{"formula": "hexagonal BaFe2Se4", "sg": "P6322", "xc": "DFT-PBE", "net magnetic moment [μB per formula unit]": 0.00}
{"formula": "tetragonal Co2NiGe", "sg": "P4/mmm", "xc": "hybrid DFT (HSE06)", "remark": "other calculations of this phase find no net moment", "net magnetic moment [μB per formula unit]": 4.36}
{"formula": "triclinic CsAlAs2Se5", "sg": "P1", "xc": "DFT (r2SCAN)", "net magnetic moment [μB per formula unit]": 0.00}
{"formula": "rhombohedral Ag7Cd3Ga9Te20", "sg": "R3", "xc": "r²SCAN+rVV10", "net magnetic moment [μB per formula unit]": 0.00}
{"formula": "hexagonal La6MnTe2", "sg": "P-62m", "xc": "r²SCAN+rVV10", "net magnetic moment [μB per formula unit]": 0.4}
{"formula": "rhombohedral Co9H", "sg": "R-3m", "xc": "DFT (r2SCAN)", "net magnetic moment [μB per formula unit]": 16.07}
{"formula": "LiEu2GaSn2", "sg": "P3m1", "xc": "r²SCAN+rVV10", "remark": "the magnetic order is undecided", "net magnetic moment [μB per formula unit]": 14.01}
{"formula": "monoclinic CoRuCu10", "sg": "Pm", "xc": "HSEsol", "remark": "doubtful; another spin order may be lower", "net magnetic moment [μB per formula unit]": 3.62}